Simulation summary

ZrPd7As2 (I4/mmm, No. 139) was studied in r²SCAN, where its average net Bader charge per Zr atom equals 1.85 e, its average net Bader charge per Pd atom equals -0.29 e and its average net Bader charge per As atom equals 0.09 e. Within GGA-PBEsol, Mg3MoP4 (Pmn21, No. 31) (remark: without LO-TO splitting) is found to have a highest-frequency Γ mode without LO–TO splitting of 423 cm^-1. cesium tetraperoxotungstate (P21/c, No. 14) was studied in r2SCAN+rVV10, where its smallest energy separation to the next band among states near the valence band maximum equals 0.00 eV, its m_h* along the lightest direction equals 25.94 m0, its magnitude of the exchange splitting of the valence band edge equals 0.00 eV and its vertical energy spacing from the valence band edge to the next band below equals 0.09 eV. Ga3Al2N4P (Cm, No. 8) (-1% biaxial strain in the (010) plane) was studied in GGA-PBEsol, where its lowest optical phonon frequency at Γ (imaginary shown as negative) equals 99.88 cm^-1. Within r2SCAN+rVV10, the I-42d SiO2(101)/R-3m RbHoSe2(0001) interface is found to have a minimum distance across the interface d_min of 2.75 Å. Within r²SCAN, MgIn2HfO6 (R-3, No. 148) (remark: doubtful: the cells may differ in a second way, such as a distortion that only some of them made, so their differences needn't come from the stated change) is found to have an isotropic shear modulus μ (Hill approximation) of 77.77 GPa, a modulus of elasticity (Hill average) of 197.6 GPa, a C11 of 274.6 GPa, a C12 of 115.1 GPa, a C13 of 76.49 GPa and a C33 of 220.6 GPa. Within r2SCAN with HSE06 band edges, an AuAl2 contact to GaP(110) (remark: this method failed a lab check: a barrier's change between two contacts on one III–V crystal; this method failed a lab check: a barrier's change between two nitrides or other such compounds on Si or Ge) is found to have a Schottky barrier to the conduction band of 1.40 eV and a Schottky barrier to the valence band of 0.833 eV. C12H10Cu3N36O2 (P-1, No. 2) was studied in r2SCAN+rVV10, where its electron effective mass along [100] equals 1.9 m0. Within r²SCAN, MnCoZn (I4mm, No. 107) (remark: metallic, and in good metals electrons carry most of the heat) is found to have a K/G of 1.78, a P-wave velocity V_P of 5.36 km s⁻¹, a transverse wave speed c_T of 3.04 km s⁻¹, an average sound velocity of 3.38 km s⁻¹, a Debye temperature (Θ_D) of 433 K and a minimum lattice contribution to the thermal conductivity of 1.2 W m⁻¹ K⁻¹. Within HSE, AlGa3Sb2As2 (Amm2, No. 38) is found to have a mixing energy relative to Al2SbAs and Ga2SbAs in the Cmmm structure of 4.164 meV atom⁻¹. Within r²SCAN, Cd2ZnS2Te (P3m1, No. 156) (-1.5% uniaxial strain along [1-100]) is found to have an average transverse strain of 0.522 %. Within r²SCAN, Ni5Zn2As (I4/mmm, No. 139) is found to have a Re(ε) at 633 nm of -10 and an imaginary part of the dielectric constant at a wavelength of 633 nm of 18.